Simulation summary

When BeW3N6 [Pm] is calculated with r2SCAN, the net magnetic moment per formula unit is 0.00 μB.

We ran r2SCAN on Ba10Ni5O17 (barium nickel oxide) [Immm] (remark: the magnetic order is undecided) and found that its net magnetic moment per formula unit is 1.35 μB.

We ran LDA on HfVS2Se2 [P2/m] (remark: another spin order may be lower) and found that its net magnetic moment per formula unit is 1.06 μB.

We ran r2SCAN+rVV10 on Li3Co3Te2O12 [P-1] (remark: the magnetic order is undecided) and found that its net magnetic moment per formula unit is 4.0 μB.

When Ce3Si (cerium silicide) [Pm-3m] is calculated with r2SCAN, the net magnetic moment per formula unit is 3.6 μB.

When Sr8CoIrAu2 intermetallic [I4/mmm] is calculated with r2SCAN (remark: doubtful: the cell isn't fully relaxed; another spin order may be lower), the net magnetic moment per formula unit is 1.03 μB.

We ran r2SCAN+rVV10 on K2TlUS4 (potassium thallium uranium sulfide) [P2/m] and found that its net magnetic moment per formula unit is 0.00 μB.

When Zr3Co4Zn intermetallic [R-3m] is calculated with BEEF-vdW (remark: another spin order may be lower), the net magnetic moment per formula unit is 2.21 μB.